## MgCr2Si2 (I4/mmm)
r2SCAN meta-GGA results
unit cell volume: 160.0 Å³
number of formula units Z: 2

## Zr8CoNiGa2 (P422)
GGA-PBEsol results
volume of the conventional unit cell: 225.0 Å³
number of formula units Z: 1

## MoPd (Pmma)
GGA-PBEsol results
unit cell volume (4 atoms): 58.75 Å³

## Hf6PbSn (Pm-3)
r2SCAN meta-GGA results
unit cell volume (Z = 1): 174.8 Å³
volume per atom: 21.85 Å³

## CuSc7Zr8N16 (I4/mmm)
r2SCAN meta-GGA results
volume of the conventional unit cell (Z = 2): 746.2 Å³

## brookite titanium dioxide (Pbca)
r2SCAN meta-GGA results
unit cell volume (Z = 8): 257.3 Å³
volume per atom: 10.72 Å³

## Ca6Cd2N (Fm-3m)
BEEF-vdW results
unit cell volume: 1065 Å³
number of formula units Z: 4

## InGa2BPN3 (Cm)
HISS results
unit cell volume: 197.1 Å³
number of atoms in the cell: 16

## Zr2TiHfO8 (Imm2)
GGA-PBEsol results
volume of the conventional unit cell: 288.7 Å³
number of formula units Z: 2
volume per atom: 12.03 Å³

## TiRuAl2 (F-43m)
GGA-PBEsol results
volume of the conventional unit cell: 226.6 Å³
number of atoms in the cell: 16
volume per atom: 14.16 Å³

## Zn3MoO5 (C2/m)
r2SCAN meta-GGA results
unit cell volume: 387.0 Å³
number of atoms in the cell: 36
volume per atom: 10.75 Å³

## BaPd(IO3)4 (P1)
GGA-PBE results
unit cell volume (Z = 1): 326.5 Å³

## alpha-Rh2As
r2SCAN meta-GGA results
unit cell volume: 184.3 Å³
number of formula units Z: 4

## La4SiO2 (R-3m)
r2SCAN meta-GGA results
cell volume (hexagonal axes, 21 atoms): 508.6 Å³
volume per atom: 24.22 Å³

## FeCo2Ni2 (I4mm)
PET-OMat-S (machine-learned potential) results
unit cell volume (Z = 2): 109.6 Å³

## ilmenite-type lithium metaarsenate
DFT-LDA results
unit-cell volume (hexagonal axes): 279.9 Å³
number of formula units Z: 6
volume per atom: 9.330 Å³